Computed values

Br₃CsV [P6₃/mmc, No. 194] by DFT (PBEsol) -> volume of the conventional unit cell (Z = 2) 307.5 Å³
La₃NTe₃ [C2/m, No. 12] by r2SCAN+rVV10 -> unit cell volume (Z = 4) 882.3 Å³
GaO₃Sc [R3̄, No. 148] by MACE-MPA-0+D3(BJ) (machine-learned potential) -> cell volume (hexagonal axes) 348.3 Å³, number of atoms in the cell 30, volume per atom 11.61 Å³
CrFe₅Pd₂ [I4/mmm, No. 139] by PET-OMat-S (machine-learned potential) -> cell volume 204.0 Å³, number of atoms in the cell 16, volume per atom 12.75 Å³
C15 LuNi₂ by r2SCAN meta-GGA -> unit cell volume (Z = 8) 343.4 Å³
MoNbS₃Se [P1, No. 1] by r2SCAN+D3(BJ) -> unit cell volume 114.7 Å³, number of atoms in the cell 6
SrYPt2Ga2 [P-3m1] by HSE06 hybrid DFT -> unit cell volume 132.2 Å³, number of formula units Z 1
F₃In [Pm3̄m, No. 221] by MACE-MPA-0+D3(BJ) (machine-learned potential) -> conventional cell volume 73.74 Å³, number of formula units Z 1
Mn₇Zr₆ [C2/m, No. 12] by r2SCAN+rVV10 -> volume of the conventional unit cell 457.6 Å³, number of atoms in the cell 26, volume per atom 17.60 Å³
B₄O₁₂Si₃ [P1, No. 1] by DFT (PBE) -> conventional cell volume (19 atoms) 523.1 Å³
Al₃Pt₂Ti [P3̄m1, No. 164] by DFT (PBE) -> cell volume (6 atoms) 94.70 Å³, volume per atom 15.78 Å³
cubic perovskite SrNbO3 [Pm-3m] by DFT (PBE) -> unit cell volume 67.05 Å³, number of atoms in the cell 5
Ta3NbAs4P4 [P1] by HSE06 hybrid DFT -> volume of the conventional unit cell (12 atoms) 202.2 Å³
Mo₂O₆Ta [Pc, No. 7] by r2SCAN+U -> unit cell volume (Z = 2) 213.5 Å³
O₈Pu₃Y [R3̄m, No. 166] by r2SCAN+U -> unit cell volume (hexagonal axes, 36 atoms) 465.5 Å³
GaAl5Sb6 [P3m1] by SevenNet-0 (machine-learned potential) -> unit-cell volume 362.8 Å³, number of atoms in the cell 12, volume per atom 30.23 Å³
CoPd₂Te₄ [C2/m, No. 12] by r2SCAN meta-GGA -> volume of the conventional unit cell 314.3 Å³, number of atoms in the cell 14, volume per atom 22.45 Å³
GaSb₃Zr₂ [P4̄m2, No. 115] by optB88-vdW -> unit cell volume (Z = 1) 137.7 Å³
S₅Tl₃ [P1̄, No. 2] by r2SCAN+rVV10 -> unit-cell volume 421.8 Å³, number of formula units Z 2, volume per atom 26.36 Å³
BInN₄Sc₂ [Cm, No. 8] by MACE-MPA-0 (machine-learned potential) -> cell volume V 200.5 Å³, number of atoms in the cell 16
Zr14C10O2N3 [P-3m1] by r2SCAN meta-GGA -> cell volume V 369.2 Å³, number of formula units Z 1
C₂HfN₂Ti₃ [Cmmm, No. 65] by MACE-MPA-0 (machine-learned potential) -> volume of the unit cell (16 atoms) 167.1 Å³
AlAu₁₂InPd₂ [Cmmm, No. 65] by PET-OMAD-S (machine-learned potential) -> volume of the unit cell 531.6 Å³, number of formula units Z 2
Mg4NiRh [P2/m] by r2SCAN+rVV10 -> unit cell volume (Z = 1) 99.45 Å³
Cl₅O₂S₂ [P1, No. 1] by r2SCAN+D4 -> unit cell volume (18 atoms) 456.7 Å³
Fe₅Ga₃ [Cmmm, No. 65] by revTPSS -> volume of the unit cell (Z = 2) 191.5 Å³
Ba₂I₂S [Ibam, No. 72] by MACE-MPA-0+D3(BJ) (machine-learned potential) -> volume of the unit cell (20 atoms) 869.1 Å³
C₈H₁₁FeO₅ [P2₁/m, No. 11] by r2SCAN+rVV10 -> unit cell volume 431.0 Å³, number of formula units Z 2
Pb2ZrO6 [Pnnm] by HSE06 hybrid DFT -> unit cell volume (18 atoms) 242.6 Å³
stannite Cu₂GeHgS₄ [I4̄2m, No. 121] by DFT (PBEsol) -> unit cell volume 311.4 Å³, number of atoms in the cell 16, volume per atom 19.46 Å³
NbCO4 [Cmm2] by r2SCAN+D4 -> cell volume V 367.7 Å³, number of formula units Z 4
chromite (Cr₂FeO₄) by PET-OMat-S (machine-learned potential) -> conventional cell volume (Z = 8) 624.0 Å³